{"formula": "tetragonal zinc gold gallium telluride (Zn₂AuGaTe₄)", "sg": "I4̄2m", "xc": "r2SCAN+rVV10", "volumetric mass density [g/cc]": 6.53, "cohesive energy E_c [eV per atom]": 2.88}